MACE-MPA-0 (machine-learned potential) gives elpasolite Cs₂KCrF₆ a unit cell volume (Z = 4) of 795.5 Å³.
r²SCAN predicts that Mn₂FeCuN (space group #123) has a unit cell volume of 58.35 Å³ and a number of atoms in the cell of 5.